First-principles data

compound  space group  theory  colour CIELAB (L*)  colour CIELAB (a*)  colour CIELAB (b*)  colour CIELAB (C*)
monoclinic As4 Zn1  P2₁/c  r²SCAN  73  -1  1  1
Sr3Pd8Au  R-3m  r²SCAN  79  1  3  3
BaSrAu2As2  P-3m1  r²SCAN+rVV10  72  -2  -2  3
cubic Co1 Ga1 Ir1 Ti1  F4̄3m  r²SCAN  74  -2  -5  6
Y2RhIr4B4  Fmmm  r²SCAN  76  -2  4  4
monoclinic P3 S2 Se1 Y6  C2/m  r²SCAN  42  -10  -21  24
Ti2PdC  R-3m  r²SCAN  72  0.00  -2  2
La2Ir3GaGe4  P-4m2  r²SCAN  73  5  3  6
trigonal C1 Hf4 N1 S2  P3̄m1  r²SCAN  78  0.00  6  6
orthorhombic Mo3 Rh1 V4  Pmmm  r²SCAN  83  3  3  4
orthorhombic Mo1 Nb3 W2  Imma  r²SCAN  78  2  -1  2
monoclinic Ag2 Ba3 Ge2  C2/m  r²SCAN  73  -6  7  9
hexagonal Li1 Pt1  P6̄m2  r²SCAN  81  0.00  5  5
monoclinic Ag2 Al1 Pd8  C2/m  r²SCAN  83  0.00  4  4
CaScSe2  R-3m  r²SCAN  39  6  -4  7
TaNiRhCu  I-4m2  r²SCAN  79  -2  1  2
Ca2LaSb2  P-3m1  r²SCAN+rVV10  66  -4  5  6
cubic F6 Ga1 Mg1  Fm3̄m  r²SCAN  2  8  -7  11
Sc2RuAu  P4/mmm  r²SCAN  70  6  -2  6
La2Mg3Zn  R-3m  r²SCAN  86  -4  6  8
HfZr3C2Sb2  P3m1  r²SCAN  77  5  6  8
Sr2Pt6GaB  R-3m  r²SCAN  80  2  3  4
orthorhombic Ge5 Ir3 Pr2  Ibam  r²SCAN  71  1  0.00  1
V2MoPt  P4/mmm  r²SCAN  82  0.00  3  3
tetragonal Pt6 Rh1 Zr1  P4/mmm  r²SCAN  84  -1  1  1
rhombohedral Mn4 Nb1 Ti1  R3m  r²SCAN  81  -2  4  4
monoclinic B1 Br5 Sc4  C2/m  r²SCAN  54  5  9  11
BaAg6Sn2  P4/mmm  r²SCAN  82  -3  3  4
tetragonal Ga8 La2 Ni1  P4/mmm  r²SCAN  86  -2  2  3
B1 CdTe  -  r²SCAN+rVV10  70  0.00  -5  5
cubic Hf1 Ta1 W4  F4̄3m  r²SCAN  80  0.00  -2  2
tetragonal Mg3 Pd4 Sc1  P4/mmm  r²SCAN  79  1  5  5